Computed values

orthorhombic Mn2RhSe4 (space group #74) by r2SCAN+rVV10 -> theoretical density 5.95 g/cm^3, formation energy ΔEcp relative to the most competing phases 61 meV/atom, cohesive energy of the solid 4.06 eV atom⁻¹, density of states at the Fermi level 0.21 per eV per atom
monoclinic BaBiS2F (space group #11) by HSE06 -> calculated minimum vertical gap between the valence and conduction bands 1.45 eV
PdPtSn2 (space group P-3m1) by r²SCAN -> cell volume per atom 20 Å³ per atom
Ta2Si (space group I4/mcm) by PBEsol -> lattice constant a 6.137 angstrom, unit cell dimension c 5.039 angstrom, theoretical density 13.65 g/cm^3, mean nearest-neighbour distance 2.586 angstrom [experiment: a = 6.157, c = 5.04 Å (CuAl2 type), density 13.5 g/cm³ (C16)]
triclinic Na2FeO3 (space group #2) by r2SCAN+U -> total magnetic moment per atom 0.0 Bohr magnetons per atom
chalcopyrite silver aluminum ditelluride by PBE -> formation energy from the elements -0.4 eV atom⁻¹
clausthalite (lead monoselenide), under uniaxial strain of +2.4% in the [001] direction by PET-OMat-S (machine-learned potential) -> E_strained − E_unstrained 5.002 meV/atom, longitudinal stress in uniaxial tension (+) or compression (−) 2.136 GPa
Sr2RuH6 (space group Fm-3m) by r²SCAN -> theoretical density 4.29 g/cm^3, formation energy ΔEcp relative to the most competing phases -260 meV/atom, cohesive energy of the solid 3.36 eV atom⁻¹ [experiment: density 4.25 g/cm³ (fluorite-type metal lattice)]
tetragonal TaWMo (space group #107) by PBEsol -> calculated Eg 0.0 eV
tetragonal ScInN2 (space group #115) by PET-MAD-S 1.6 (machine-learned potential) -> minimum optical phonon frequency ω_min at the Γ point (imaginary modes negative) 166.5 cm⁻¹, mean κ_lat (T = 300 K) 62.85 W/(m·K), κL (⊥ c, 300 K) 71.55 W/(m·K), c-axis κ_lat at 300 K 45.47 W/(m·K), average κL at 300 K (isotopically pure) 63.19 W/(m·K)
rhombohedral Sr2AsH (space group #166) by r²SCAN -> formation energy from the elements -1.0 eV atom⁻¹
Tl2PbSb2Te5 (space group R3m) by r2SCAN+rVV10 -> theoretical density 7.37 g/cm^3, formation energy ΔEcp relative to the most competing phases 13 meV/atom, cohesive energy of the solid 2.87 eV atom⁻¹